Sn3O4 [P21/c], Ta substituting for Sn (3-fold site), 1 in 12
functional: r²SCAN+rVV10
avg. dopant–NN distance (3 neighbors): 1.875 Å
per-atom volume change ΔV/V$_{0}$: 5.374 %